Simulation summary

1. Ba<sub>6</sub>SnNb<sub>4</sub>O<sub>18</sub> (R-3m, rhombohedral), Al<sub>Sn</sub> center, in the growth limit that most favours this defect: r²SCAN with HSE06 band edges (remark: further charges may be stable) defect formation energy ΔH<sub>D</sub>,q (q = +1, E<sub>F</sub> = E<sub>V</sub>) 0.73 eV
2. Sc<sub>2</sub>NbRu<sub>3</sub> (Cmmm, orthorhombic): DFT (r2SCAN) N_3d(E<sub>F</sub>) of Sc in states/(eV·Sc atom) 0.19, N_4d(E<sub>F</sub>) of Nb in states/(eV·Nb atom) 0.25, N_4d(E<sub>F</sub>) of Ru in states/(eV·Ru atom) 0.19
3. lanthanum zirconate (La<sub>2</sub>Zr<sub>2</sub>O<sub>7</sub>) (C2/m, monoclinic): DFT (r2SCAN) Debye temperature Θ<sub>D</sub> from the average sound velocity 279.6 K
4. Na2OsO4 (P-62m): r²SCAN with spin–orbit coupling (remark: The undoped crystal's own electrons and holes change the coefficient by 10 μV/K or more up to 10¹⁹ per cm³ at 600 K and up to 10²⁰ at 900 K, and the second set's often at heavier doping and lower temperature too. Those values hang on the gap, and on giving electrons and holes the same relaxation time. r2SCAN usually makes a gap too narrow. HSE06 gives these bands a gap of 1.79 eV) S<sub>undoped</sub>(300 K) with DOS scattering 918 uV/K, S<sub>undoped</sub>(600 K) with DOS scattering 540 uV/K, S<sub>undoped</sub>(900 K) with DOS scattering 416 uV/K
5. Pd<sub>2</sub>CuZn<sub>3</sub> (P-3m1, trigonal): DFT (r2SCAN) ħω_p 7.14 eV, rms Fermi velocity ⟨v_F²⟩^(1/2) 9.38 ×10⁵ m/s, ρλ 9.65 ×10⁻¹⁶ Ω m², plasma frequency along the direction where it is lowest 6.55 eV, plasma frequency along the direction where it is highest 7.41 eV, ρλ along the most favorable axis 9.07 ×10⁻¹⁶ Ω m²
6. Cu<sub>2</sub>CoBr<sub>4</sub> (I-42m, tetragonal): DFT (PBEsol) net magnetization 0.43 μB per atom
7. Ga<sub>6</sub>P<sub>2</sub>BiSb<sub>3</sub> (P3m1, trigonal): SevenNet-0 (machine-learned potential) bulk modulus B<sub>0</sub> 43 GPa
8. tetragonal silicon disulfide: hybrid DFT (HSE06) calculated direct gap E<sub>g</sub>^dir 4.33 eV, calculated SOC-corrected band gap 4.20 eV